Calculated properties

| compound | space group | functional | result |
|---|---|---|---|
| InHgS | C2/m, monoclinic | r2SCAN+rVV10 | band centre from the valence band top (filled shells, S 3p) -3.17 eV |
| C₁₂H₄Cl₄S₄ | P2₁/c, monoclinic | r2SCAN+rVV10 | band centre from the valence band top (filled shells, Cl 3p) -3.51 eV |
| Pb3TeSe2 | C2/c | r2SCAN+rVV10 | band centre from the valence band top (filled shells, Te 5p) -2.15 eV; electrons per atom (filled shells, Se 4p) 4.6; band centre from the valence band top (filled shells, Se 4p) -2.40 eV |
| RbK2YI6 | R3 | r2SCAN+rVV10 | band centre from the valence band top (filled shells, I 5p) -0.85 eV |
| GaHgSeBr | P3m1, trigonal | r2SCAN+rVV10 | band centre from the valence band top (filled shells, Se 4p) -3.47 eV; electrons per atom (filled shells, Br 4p) 5.3; band centre from the valence band top (filled shells, Br 4p) -2.48 eV |
| AcNa₂KI₆ | R3, rhombohedral | r2SCAN+rVV10 | band centre from the valence band top (filled shells, I 5p) -0.83 eV |
| InMg₂CuS₄ | I-42m, tetragonal | DFT (r2SCAN) | band centre from the valence band top (filled shells, S 3p) -3.18 eV |
| RbAg3ZrS4 | P-43m | r2SCAN+rVV10 | band centre from the valence band top (filled shells, S 3p) -2.52 eV |
| Pb₂SCl₂ | P-3m1, trigonal | r2SCAN+rVV10 | band centre from the valence band top (filled shells, Cl 3p) -2.60 eV |
| PbCPH₆Br₃ | Pm, monoclinic | r2SCAN+rVV10 | band centre from the valence band top (filled shells, H 1s) -6.47 eV; electrons per atom (filled shells, Br 4p) 5.5; band centre from the valence band top (filled shells, Br 4p) -2.00 eV |
| NbBaKS₄ | Pnma, orthorhombic | r2SCAN+rVV10 | band centre from the valence band top (filled shells, S 3p) -1.80 eV |
| Ag2SnTe2 | Pm | r2SCAN+rVV10 | band centre from the valence band top (filled shells, Te 5s) -11.51 eV; electrons per atom (filled shells, Te 5p) 4.6; band centre from the valence band top (filled shells, Te 5p) -2.92 eV |
| diindium tritelluride (In₂Te₃) | C2/m, monoclinic | r2SCAN+rVV10 | band centre from the valence band top (filled shells, Te 5p) -2.22 eV |
| LiHgSnI3 | P21/m | r2SCAN+rVV10 | band centre from the valence band top (filled shells, I 5p) -2.36 eV |
| InFe₂I₈ | Cm, monoclinic | r2SCAN+U+rVV10 | band centre from the valence band top (filled shells, I 5p) -1.82 eV |
| Ba3PbTe4 | Pmmm | r2SCAN+rVV10 | band centre from the valence band top (filled shells, Te 5s) -9.44 eV; electrons per atom (filled shells, Te 5p) 5.2; band centre from the valence band top (filled shells, Te 5p) -0.98 eV |
| Au3SbS3 | P21/c | r2SCAN+rVV10 | band centre from the valence band top (filled shells, S 3p) -3.87 eV |
| EuSrCs₂Sb₂ | P-4m2, tetragonal | r2SCAN+rVV10 | band centre from the valence band top (filled shells, Sb 5s) -8.56 eV; electrons per atom (filled shells, Sb 5p) 4.5; band centre from the valence band top (filled shells, Sb 5p) -1.71 eV |
| PbLiRbCl₄ | P2₁/m, monoclinic | r2SCAN+rVV10 | band centre from the valence band top (filled shells, Cl 3p) -1.45 eV |
| Bi₂AcLi₂K | P-3m1, trigonal | r2SCAN+rVV10 | band centre from the valence band top (filled shells, Bi 6s) -9.92 eV; electrons per atom (filled shells, Bi 6p) 4.3; band centre from the valence band top (filled shells, Bi 6p) -1.38 eV |
| MoTl₂LiCl₆ | R-3m, rhombohedral | r2SCAN+U+rVV10 | band centre from the valence band top (filled shells, Cl 3p) -2.32 eV |
| ZnTlSbSe₃ | P2₁/m, monoclinic | r2SCAN+rVV10 | band centre from the valence band top (filled shells, Sb 5s) -8.29 eV; electrons per atom (filled shells, Sb 5p) 2.4; electrons per atom (filled shells, Se 4p) 4.7; band centre from the valence band top (filled shells, Se 4p) -2.62 eV |
| Ge₂TeSe | R-3m, rhombohedral | DFT (r2SCAN) | band centre from the valence band top (filled shells, Te 5p) -3.34 eV; electrons per atom (filled shells, Se 4p) 4.3; band centre from the valence band top (filled shells, Se 4p) -3.66 eV |
| BaSn2S3 | Pm | r2SCAN+rVV10 | band centre from the valence band top (filled shells, S 3p) -2.79 eV |
| NpRb₃Se₄ | P2/c, monoclinic | r2SCAN+rVV10 | band centre from the valence band top (filled shells, Se 4p) -1.29 eV |
| K2TlSnCl5 | Cmc21 | r2SCAN+rVV10 | band centre from the valence band top (filled shells, Sn 5s) -4.71 eV; electrons per atom (filled shells, Sn 5p) 1.4; electrons per atom (filled shells, Cl 3p) 5.6; band centre from the valence band top (filled shells, Cl 3p) -2.52 eV |
| GeTeSe | P1, triclinic | r2SCAN+rVV10 | band centre from the valence band top (filled shells, Te 5p) -2.63 eV; electrons per atom (filled shells, Se 4p) 4.4; band centre from the valence band top (filled shells, Se 4p) -3.00 eV |
| HgAg₂SiTeSe₃ | Cm, monoclinic | r2SCAN+rVV10 | band centre from the valence band top (filled shells, Te 5s) -11.40 eV; electrons per atom (filled shells, Te 5p) 4.5; band centre from the valence band top (filled shells, Te 5p) -2.75 eV; electrons per atom (filled shells, Se 4p) 4.7; band centre from the valence band top (filled shells, Se 4p) -3.22 eV |
| Ag₂GeS₃ | Imm2, orthorhombic | DFT (r2SCAN) | band centre from the valence band top (filled shells, S 3p) -3.62 eV |
| Cs2Pb2ICl5 | Amm2 | r2SCAN+rVV10 | band centre from the valence band top (filled shells, I 5p) -1.74 eV; electrons per atom (filled shells, Cl 3p) 5.6; band centre from the valence band top (filled shells, Cl 3p) -2.71 eV |
| TlAg2RuCl6 | R-3 | r2SCAN+rVV10 | band centre from the valence band top (filled shells, Ru 4d) -2.38 eV; electrons per atom (filled shells, Cl 3p) 5.4; band centre from the valence band top (filled shells, Cl 3p) -3.53 eV |
| CsSb2Se4 | P-1 | r2SCAN+rVV10 | band centre from the valence band top (filled shells, Se 4p) -2.41 eV |